Na3Ba2CaSb2Bi [#38]
functional: DFT (PBEsol)
unit-cell volume: 586.1 Å³
number of atoms in the cell: 18
volume per atom: 32.56 Å³

Mo6NiRh [#200]
functional: OFR2
unit-cell volume (Z = 1): 117.2 Å³
volume per atom: 14.65 Å³

MgHgSeTe [#160]
functional: r2SCAN meta-GGA
unit-cell volume (hexagonal axes): 371.4 Å³
number of formula units Z: 3
volume per atom: 30.95 Å³

RaAmF5 [#15]
functional: r2SCAN meta-GGA
unit-cell volume (Z = 4): 471.2 Å³
volume per atom: 16.83 Å³

NbPdP2 [#62]
functional: r2SCAN meta-GGA
unit-cell volume: 240.2 Å³
number of atoms in the cell: 16
volume per atom: 15.01 Å³

WHfSe2Te2 [P-6m2]
functional: rev-vdW-DF2
remark: doubtful
unit-cell volume (6 atoms): 143.9 Å³

Ti4Hf2CN [#164]
functional: PET-OMat-S (machine-learned potential)
unit-cell volume (Z = 1): 121.3 Å³

scandium niobate [#115]
functional: PET-OMat-S (machine-learned potential)
unit-cell volume (Z = 1): 65.86 Å³

Ti2NbSi6 [Fddd]
functional: r2SCAN meta-GGA
unit-cell volume (Z = 8): 1020 Å³

Rh2Cu3 [#166]
functional: HSE06 hybrid DFT
unit-cell volume (hexagonal axes): 191.2 Å³
number of atoms in the cell: 15

TiSi3C4 [P-4m2]
functional: r2SCAN meta-GGA
unit-cell volume (Z = 1): 88.18 Å³
volume per atom: 11.02 Å³

Li2ZnMo2N4 [#164]
functional: r2SCAN meta-GGA
unit-cell volume: 83.34 Å³
number of atoms in the cell: 9